compound	space group	system	method	remark	result	experiment
CrMgO6Si2	C2/c	-	r²SCAN+U	-	elastic constant (C11) 159 GPa; elastic constant (C12) 63.8 GPa; elastic constant (C13) 73.9 GPa; elastic constant (C22) 171 GPa; elastic constant (C23) 77.0 GPa; elastic constant (C33) 305 GPa	-
B1 cadmium sulfide	-	-	GW (G0W0@PBE)	-	theoretical smallest direct gap 2.624 eV	CdS (P63mc): band gap 2.45 eV (298 K)
Pb2HgSeTe2	I4/mmm	-	LDA	-	theoretical band gap 0.00 eV	-
Ca5Ga2Sb6	Pbam	As on Sb's site, site 4h at 0.16 0.09 0.5, in the growth that favours it most	r²SCAN+rVV10 with HSE06 band edges	-	formation energy with Fermi level in mid gap 0.03 eV	-
MgS3Zn2	P3m1	-	r²SCAN	-	formation energy -1.19 eV/atom	-
ordered Mg0.75Zn0.25S	Cmmm	-	HSE	-	theoretical band gap 2.25 eV	-
C6H12CuN4OS2	Cc	-	r²SCAN+rVV10	-	energy above hull 201 meV/atom; cohesive energy 4.26 eV/atom; density 1.70 g/cm³	-
BaCaLaSbO6	P-1	-	r²SCAN	-	bulk modulus 128 GPa	-
GaPS3Te	P1	-	r²SCAN+rVV10 shifted to the HSE06 gap	-	refractive index at long wavelengths 2.54; electronic permittivity 6.48; refractive index at 589 nm 2.74; birefringence at long wavelengths 0.174; birefringence at 589 nm 0.225; onset of direct absorption at 1 per μm 2.84 eV	-
GePdS2Se	C2/m	absolute temperature 600 K	r²SCAN+rVV10	-	median free path (heat carriers) 23 nm; median speed (heat carriers) 2.3 km/s; median lifetime (heat carriers) 8.2 ps	-
P2SbSc4	Cmcm	-	r²SCAN	-	unscreened plasma energy of free electrons 2.25 eV; least unscreened plasma energy over polarisations 1.27 eV; lowest plasmon 16.35 eV; sunlight absorbed by an opaque piece 59 %; daylight through a 10 nm film 33 %; width of hyperbolic range 0.00 eV	-
Cs2SiTe4Zn	I-42m	-	GGA-PBEsol	-	lowest optical phonon at the zone centre (negative if imaginary) 36.44 cm⁻¹; mean electronic relative permittivity 6.668; long-wavelength refractive index (mean over directions) 2.582	-
Hf3Nb3Sn2	R32	-	r²SCAN	-	field gradient Vzz (Hf) 3.99 ×10²¹ V/m²; field gradient's asymmetry (Hf) 0.06; quadrupole coupling size (Hf) 325 MHz; highest NQR line (Hf) 69.6 MHz; field gradient Vzz (Nb) 7.24 ×10²¹ V/m²; field gradient's asymmetry (Nb) 0.07	-
MnNiPdPt	Pmmm	-	r²SCAN	-	magnetic moment 1.35 μB/atom	-
(CH6N3)(N3O4)	P-1	-	r²SCAN+rVV10	-	magnetic moment 0.00 μB/atom	-
amorphous Si75Ba25 oxide	-	-	r²SCAN with HSE06's shift	a learned potential made the glass	theoretical Tauc gap 6.308 eV; refractive index at 633 nm 1.583	-
Co3Cs4F10	P-1	absolute temperature 300 K	r²SCAN+U	-	median free path (heat carriers) 9.5 nm; median speed (heat carriers) 1.6 km/s; median lifetime (heat carriers) 6.0 ps	-
Ga2Ge2Te5	P-3m1	ε_biax = +0.5% in the (0001) plane	LDA	-	density of states within about 0.2 eV of the Fermi level 0.351 states/eV per atom	-
β-ditantalum nitride	-	dilute Ru impurity	r²SCAN	it replaces Ta; with a chemical potential of -0.39 eV for the replaced atom	heat of solution from its element 1.86 eV	-
La4PTe3	R-3m	-	r²SCAN+rVV10	-	plasma frequency 3.29 eV; rms Fermi velocity 5.41 ×10⁵ m/s; resistivity times mean free path 26.5 ×10⁻¹⁶ Ω m²; lowest plasma frequency 2.62 eV; highest plasma frequency 3.58 eV; resistivity times mean free path along best axis 22.9 ×10⁻¹⁶ Ω m²	-
CaI8Na6	Fm-3m	-	r²SCAN+rVV10	-	vibrational free energy (50 K) 16 meV/atom; vibrational free energy (100 K) 8 meV/atom; vibrational free energy (200 K) -24 meV/atom; vibrational free energy (298 K) -67 meV/atom; vibrational free energy (600 K) -245 meV/atom; vibrational free energy (1000 K) -542 meV/atom	-
AlCu3GaHf2Ni	P3m1	+2.25% biaxial strain in (0001), no Poisson relaxation	PET-OMat-S (machine-learned potential)	-	energy relative to the unstrained cell 14.27 meV/atom; mean in-plane stress, positive in tension 6.444 GPa	-
anyuiite (AuPb2)	-	-	r²SCAN	-	permittivity at 633 nm (ε1) -8.8; permittivity at 633 nm (ε2) 30	-
Ag2F7Hg2Rb	Immm	-	r²SCAN	-	energy above hull 55 meV/atom; cohesive energy 2.77 eV/atom; density 6.64 g/cm³; formation energy with spin-orbit coupling -1.629 eV/atom	-